DFT results

When LiPm2FeO6 (lithium promethium iron oxide) (R-3, no. 148) is calculated with r2SCAN+U, the M_tot (excl. 4f) is 0.00 μB per formula unit. We ran DFT-r2SCAN on Sr3Mg4In4 (Immm) and found that its plasma frequency is 3.22 eV, its rms electron group velocity at EF is 4.46 ×10⁵ m/s, its product of electrical resistivity ρ and carrier mean free path λ is 22.6 ×10⁻¹⁶ Ω m², its minimum plasma energy ħω_p is 2.73 eV, its largest principal plasma frequency is 3.93 eV and its product of bulk resistivity and mean free path (ρ0λ) along the optimal axis is 15.5 ×10⁻¹⁶ Ω m². When Ca5SiO4(PO4)2 (P212121) is calculated with DFT-r2SCAN, the cell volume per atom is 13.1 Å³ per atom. We ran DFT-r2SCAN on PbCu2S3 (Cmc21) and found that its theoretical density is 5.62 g cm⁻³, its energy relative to the most stable decomposition products is 95 meV/atom, its atomization energy per atom is 3.56 eV/atom and its density of states at the Fermi energy is 0.88 per eV per atom. We ran r2SCAN with HSE06 band edges on interstitial Sb in Tb3Cu3Sb4 (I-43d) (in the growth that favours it most) (remark: further charges may be stable) and found that its midgap formation energy is 3.35 eV. When Lu2YScC3 (lutetium yttrium scandium carbide) (P2221, no. 17) is calculated with r2SCAN+rVV10, the theoretical density is 7.92 g cm⁻³, the energy relative to the most stable decomposition products is 29 meV/atom and the atomization energy per atom is 6.36 eV/atom. When Cu2Ga2O5Se2Sr3 (I4/mmm, no. 139) (uniaxial [100] strain of +1%) is calculated with BEEF-vdW, the calculated Eg is 0.00 eV. When scheelite-type CrO4Sr (300 K) is calculated with DFT-r2SCAN, the median heat-carrier MFP is 7.8 nm, the median group velocity of heat-carrying phonons is 2.4 km s⁻¹ and the median τph (heat carriers) is 3.1 ps.